Computed values

We ran PET-MAD-S 1.6 (machine-learned potential) on ZrVSn [I4/mmm] and found that its cell volume V (Z = 4) is 237.4 Å³.
We ran r2SCAN+rVV10 on Ag1 As1 Br5 Ca2 Y1 [R-3m, #166] and found that its cell volume V (hexagonal axes, Z = 6) is 1769 Å³.
We ran PBEsol on Rh4 Y1 Zn1 Zr2 [R-3m, #166] and found that its cell volume V (hexagonal axes, Z = 3) is 401.8 Å³.
We ran r2SCAN on N9 Sc2 Ta1 Ti6 [P-31m, #162] and found that its cell volume V is 179.1 Å³ and its number of atoms in the cell is 18.
When CoCuAl [F-43m] is calculated with SevenNet-0 (machine-learned potential), the cell volume V is 176.2 Å³ and the number of atoms in the cell is 12.
When Al1 Cu2 Mo1 [P6₃/mmc, #194] is calculated with r2SCAN+D3(BJ)-ATM, the cell volume V (8 atoms) is 108.8 Å³ and the volume per atom is 13.60 Å³.
We ran PET-OMat-S (machine-learned potential) on Bi2 Fe12 Pb1 Sn1 [P-6m2, #187] and found that its cell volume V is 241.4 Å³, its number of formula units Z is 1 and its volume per atom is 15.09 Å³.
We ran r2SCAN on Au1 Hf4 Ir1 [P4/mmm, #123] and found that its cell volume V (6 atoms) is 117.1 Å³.
When Pb1 Sn1 [F-43m, #216] is calculated with PBE, the cell volume V (Z = 4) is 323.4 Å³.
When Na1 S2 Tb1 [R-3m, #166] is calculated with rMS-RPBEl, the cell volume V (hexagonal axes, 12 atoms) is 285.8 Å³.
When Ca1 Fe1 O6 Sb2 [R3, #146] is calculated with PET-OMat-S (machine-learned potential), the cell volume V (hexagonal axes) is 419.1 Å³, the number of atoms in the cell is 30 and the volume per atom is 13.97 Å³.
When Al2 Ni1 Se4 [R-3m, #166] is calculated with r2SCAN+rVV10, the cell volume V (hexagonal axes) is 472.3 Å³ and the number of formula units Z is 3.
We ran r2SCAN on Ga1 Li1 S1 Se1 [I2₁2₁2₁, #24] and found that its cell volume V (16 atoms) is 345.2 Å³.
We ran SevenNet-l3i5 (machine-learned potential) on P1 Ta1 [Fm-3m, #225] and found that its cell volume V is 128.2 Å³, its number of atoms in the cell is 8 and its volume per atom is 16.03 Å³.
When AuGa2 [Fm-3m] is calculated with PBE+D3, the cell volume V is 228.9 Å³, the number of atoms in the cell is 12 and the volume per atom is 19.08 Å³.
We ran r2SCAN on Ti3 Zr4 [P6₃/m, #176] and found that its cell volume V is 291.8 Å³ and its number of atoms in the cell is 14.